Computed values

At the r²SCAN+rVV10 level, Ag2MgSnTe4 (I-4) shows a rms displacement along one axis at 0 K (Ag) of 0.055 Å, a rms displacement along one axis at 0 K (Mg) of 0.065 Å, a rms displacement along one axis at 0 K (Sn) of 0.042 Å and a rms displacement along one axis at 0 K (Te) of 0.045 Å. According to r2SCAN, Ti4TaN4 (I4/m, #87) has a rms displacement along one axis at 0 K (Ti) of 0.038 Å, a rms displacement along one axis at 0 K (Ta) of 0.027 Å and a rms displacement along one axis at 0 K (N) of 0.049 Å. According to r²SCAN+rVV10, Ba6Te5S (C2/m, #12) has a rms displacement along one axis at 0 K (Ba) of 0.042 Å, a rms displacement along one axis at 0 K (Te) of 0.042 Å and a rms displacement along one axis at 0 K (S) of 0.062 Å. At the r2SCAN level, Ca3Al2P4 (C2/c, #15) shows a rms displacement along one axis at 0 K (Ca) of 0.054 Å, a rms displacement along one axis at 0 K (Al) of 0.051 Å and a rms displacement along one axis at 0 K (P) of 0.051 Å.